Computed values

compound	space group	method	result
BeCdSe₂	I-42d	PET-OMAD-S (machine-learned potential)	elastic stiffness constant C44 37.80 GPa; ν (Hill average) 0.304; polycrystalline P-wave velocity 4.313 km s⁻¹; polycrystalline shear wave velocity 2.289 km s⁻¹; Debye temperature derived from elastic moduli 273.1 K
DyMg	Pm-3m	r2SCAN	bare conduction-electron plasma energy E_p 4.00 eV; lowest-energy plasmon 11.82 eV; −ε_1/ε_2 at 633 nm 0.10; solar absorptivity of the opaque material 43 %; visible light transmittance of a 10 nm film 27 %; average imaginary part of the interband relative permittivity (800–2500 nm) 21
Cl₂ILi	R-3m	HSE06	min. optical phonon freq. at Γ (imag. as negative) -125.2 cm^-1
Mn2IrO4	P2/m	r2SCAN	max. atomic spin moment m_s 4.356 μB; ΔE vs. Cmmm order 82.78 meV/atom
MoPd6Sn	P4/mmm	r2SCAN	ε_2 at 0.5 eV excluding the intraband (Drude) term 57; ε_2 at 0.75 eV excluding the intraband (Drude) term 48; ε_2 at 1 eV excluding the intraband (Drude) term 55; ε_2 at 1.25 eV excluding the intraband (Drude) term 40; ε_2 at 1.5 eV excluding the intraband (Drude) term 37; ε_2 at 2 eV excluding the intraband (Drude) term 38
AuBa₆Sr₂	Fm-3m	r2SCAN	EFG asymmetry (Ba) 0.00
CsMo₂Na₃O₂₀U₄	P-1	r2SCAN shifted to the HSE06 gap	n(589 nm) at 11° from c 1.98; refractive index at 589 nm in a direction 25° from the a axis 1.99; refractive index n at 31° from [010] (λ = 589 nm) 2.00
La2Ni4Sn3Ge	P-4m2	r2SCAN	formation energy per atom -0.57 eV/atom
Ba₂H₆O₆Pd	P2₁/c	r2SCAN	distance to the convex hull 0.0 meV/atom; cohesion energy 4.22 eV/atom; mass density 4.80 g/cm^3
Sr4Ag3Al	Pmm2	r2SCAN	average QTAIM charge of Sr 1.27 e; average QTAIM charge of Ag -1.40 e; average QTAIM charge of Al -0.88 e
Li₃S₈Sc₅	R-3m	r2SCAN	electrical resistivity of a square nanowire 8 nm wide at room temperature (r2SCAN, with any SOC correction) 60.6 μΩ-cm; Drude relaxation time at room temperature (r2SCAN, with any spin-orbit correction) 15.1 fs; phonon-limited resistivity at 77 K from the Ziman formula (r2SCAN, including any spin-orbit correction) 2.94 μΩ-cm; plasma frequency (r2SCAN, with any SOC correction) 3.35 eV; relative temperature coefficient of the electron-phonon resistivity, d(ln ρ)/dT, at room temperature 0.392 % per K; ρ_max/ρ_min over directions (r2SCAN, SOC-corrected where applicable) 1.08
KNa₂Sb	R3m	PET-MAD-S 1.6 (machine-learned potential)	shear modulus (VRH average) 8.86 GPa; Hill Young's modulus E_H 21.41 GPa; elastic stiffness constant C11 38.96 GPa; elastic stiffness constant C12 8.44 GPa; elastic stiffness constant C13 1.04 GPa; elastic stiffness constant C33 19.61 GPa